Calculated properties

triclinic PdS6V3 [P-1] / r²SCAN / bulk modulus: 65 GPa
rhombohedral BaIn4LaSr2 [R-3m] / r²SCAN / formation energy: -0.55 eV per atom
orthorhombic NaAl(CO3)(OH)2 [Imma] / r²SCAN / shear modulus: 24 GPa / Young's modulus: 65 GPa
orthorhombic BBr4Cs [Cmcm] / r2SCAN+rVV10 / electrons per atom (filled shells, Cs 5p): 6.0 / band centre from the valence band top (filled shells, Cs 5p): -6.54 eV / electrons per atom (filled shells, B 2p): 2.2 / electrons per atom (filled shells, Br 4p): 5.3 / band centre from the valence band top (filled shells, Br 4p): -1.36 eV
rhombohedral AsBa3H3P2Zn3 [R3] / r²SCAN / lowest optical phonon at the zone centre (negative if imaginary): 72.20 cm⁻¹ / mean electronic relative permittivity: 8.944 / long-wavelength refractive index (mean over directions): 2.991
trigonal CaI6MgV [P312], biaxial ε_∥ = -1%, (0001) plane / HSE06+D3 / lowest optical phonon at the zone centre (negative if imaginary): 46.30 cm⁻¹
orthorhombic CuNiZr [Cmcm], neutral Cu vacancy (VCu), Cu-rich conditions / r²SCAN / formation energy: 1.62 eV
interface of In0.8125Ga0.1875As with In0.6875Al0.25Ga0.0625As0.5P0.5, strained to InP (001) / HSE06 with spin–orbit coupling / electron barrier from the first layer into the second: 0.534 eV / hole barrier from the first layer into the second: 0.403 eV / calculated first layer's gap: 0.421 eV / calculated second layer's gap: 1.36 eV